DFT results

[VASP (PBEsol with hybrid band edges)] 10^18 cm⁻³ Na-doped Cu2O from growth at 880 °C and anion share 0.4: log10 of the compensating charge concentration in cm⁻³ = 19.02
[our DFT code (r²SCAN)] zinc-doped GaSb with a dopant concentration of 10^19.51 cm⁻³, annealed at 400 °C after growth at 400 °C, an anion share of 0.8 and a hydrogen partial pressure of 10^−1 bar (remark: an upper limit): log10 of the compensating charge concentration in cm⁻³ = 12
[our DFT code (r²SCAN)] GeO2 doped with aluminum (10^15.3 cm⁻³) and silicon (10^17.8 cm⁻³) and annealed at 950 °C following growth at 1000 °C in 10^0 bar of hydrogen with anion share 1 (remark: hydrogen from H2 or its compound with the anion, whichever gives it the lower chemical potential; an upper limit): log10 of the compensating charge concentration in cm⁻³ = 12
[VASP (PBEsol with hybrid band edges)] CuAlO2 (dopant: Mg, doping density: 10^20.7/cm³, growth: 1100 °C at anion share 0.55 and Cu share 1): log10 of the compensating charge concentration in cm⁻³ = 17.66, log10 of the solubility limit in cm⁻³ = 20.92, dopant chemical potential relative to saturation = -0.113 eV
[our DFT code (r²SCAN)] GaAs, doped with 10^18.1 cm⁻³ Zn, grown at 600 °C with anion share 0.55 (remark: an upper limit): log10 of the compensating charge concentration in cm⁻³ = 12
[VASP (PBEsol with hybrid band edges)] 10^20.54 cm⁻³ Nb-doped WSe2 from growth at 1100 °C and anion share 0.6 (remark: an upper limit): log10 of the compensating charge concentration in cm⁻³ = 12
[VASP (PBEsol)] 4H-SiC crystal grown in hydrogen (10^−1 bar, 1400 °C, anion share 0.5) with Al incorporated at 10^17 cm⁻³ and then heat-treated at 1200 °C (remark: hydrogen from H2 or its compound with the anion, whichever gives it the lower chemical potential; an upper limit): log10 of the compensating charge concentration in cm⁻³ = 12
[VASP (PBEsol)] diamond (C) containing 10^19 B atoms/cm³, synthesized in 10^−1 bar of hydrogen at 1100 °C and subsequently heat-treated at 600 °C (remark: hydrogen from H2 or its compound with the anion, whichever gives it the lower chemical potential; an upper limit): log10 of the compensating charge concentration in cm⁻³ = 12
[our DFT code (r²SCAN)] 10^18.46 cm⁻³ Na-doped SnS from growth at 340 °C and anion share 1 (remark: an upper limit): log10 of the compensating charge concentration in cm⁻³ = 12
[our DFT code (r²SCAN)] 10^16 cm⁻³ Na-doped SnSe from growth at 320 °C and anion share 1 (remark: an upper limit): log10 of the compensating charge concentration in cm⁻³ = 12
[VASP (PBEsol)] as-grown Si:B (B concentration 10^18.7 cm⁻³, growth at 450 °C) (remark: an upper limit): log10 of the compensating charge concentration in cm⁻³ = 12
[VASP (PBEsol with hybrid band edges)] MoS2–WS2 mixed crystal with 15% WS2 and P impurities at a density of 10^17.95 cm⁻³ (growth conditions: 650 °C, anion share 0.67) (remark: an upper limit): log10 of the compensating charge concentration in cm⁻³ = 12
[our DFT code (r²SCAN)] GaAs, doped with 10^17 cm⁻³ Cd, grown at 700 °C with anion share 0.4 (remark: an upper limit): log10 of the compensating charge concentration in cm⁻³ = 12
[our DFT code (r²SCAN)] GeSi alloy (Si fraction: 10%, dopant: Ga, doping level: 10^20.07/cm³, growth temperature: 800 °C) (remark: an upper limit): log10 of the compensating charge concentration in cm⁻³ = 12
[VASP (PBEsol)] CuGaS2:Cd,Ge ([Cd] = 10^19 cm⁻³, [Ge] = 10^19.1 cm⁻³) grown at 600 °C (anion share 1, Cu share 0.9): log10 of the compensating charge concentration in cm⁻³ = 18.04, dopant chemical potential relative to saturation = -0.209 eV
[VASP (PBEsol)] CuGaS2 alloyed with 40% CuAlS2, co-doped with 10^16 cm⁻³ Zn and 10^20.5 cm⁻³ Ag and grown at 950 °C with an anion share of 1 and a Cu share of 1: log10 of the compensating charge concentration in cm⁻³ = 17.66, dopant chemical potential relative to saturation = -0.260 eV
[our DFT code (r²SCAN)] WS2–MoS2 alloy (10% MoS2) doped with Nb to 10^20.55 cm⁻³, grown at 800 °C, anion share 0.85 and a hydrogen partial pressure of 10^−2 bar, with a post-growth anneal at 500 °C (remark: hydrogen from H2 or its compound with the anion, whichever gives it the lower chemical potential; an upper limit): log10 of the compensating charge concentration in cm⁻³ = 12
[our DFT code (r²SCAN)] CuInSe2 (dopant: Mg, doping density: 10^19.9/cm³, growth: 950 °C at anion share 0.95 and Cu share 1): log10 of the compensating charge concentration in cm⁻³ = 19.53, dopant chemical potential relative to saturation = -0.349 eV
[our DFT code (r²SCAN)] ZnTe, doped with 10^16.7 cm⁻³ Cu, grown at 420 °C with anion share 0.6 (remark: an upper limit): log10 of the compensating charge concentration in cm⁻³ = 12
[our DFT code (r²SCAN)] WS2, doped with 10^20.7 cm⁻³ Nb, grown at 800 °C with anion share 0.7 (remark: an upper limit): log10 of the compensating charge concentration in cm⁻³ = 12